Simulation summary

Crystal; Symmetry; Method; E_above_hull [meV per atom]; Crystallographic density D_x [g/cm3]
Rb₂NpI₂Br₄; I4/mmm; r2SCAN+U; 31; 4.47